Simulation summary

When SrLaGa3O7 (space group Cmm2) is calculated with r2SCAN, the mean atomic volume is 14.4 Å3/atom.
We ran PET-OMAD-S (machine-learned potential) on TiCu5 (space group F-43m) (+0.5% uniaxial strain along [110]) and found that its mean atomic volume is 12.3 Å3/atom.
We ran r2SCAN+rVV10 on Ni$_6$SbTe$_2$ (space group I$\bar{4}$m2) and found that its mean atomic volume is 15.8 Å3/atom.
We ran r2SCAN+rVV10 on HgP$_2$ (space group C2/m) and found that its mean atomic volume is 21.2 Å3/atom.
When LiCuF$_4$ (space group C2/m) is calculated with r2SCAN, the mean atomic volume is 10.7 Å3/atom.
When AgZnInTe$_3$ (space group Cm) is calculated with r2SCAN+rVV10, the mean atomic volume is 31.7 Å3/atom.
We ran AM05 on ordered In$_{0.5}$Al$_{0.25}$Ga$_{0.25}$S (space group C2) (remark: doubtful: it relaxed to a cell whose proportions differ from the given one's by over 8%) and found that its mean atomic volume is 28.9 Å3/atom.
We ran HSE06 on CuSc$_4$MnSe$_8$ (space group R3m) and found that its mean atomic volume is 24.1 Å3/atom.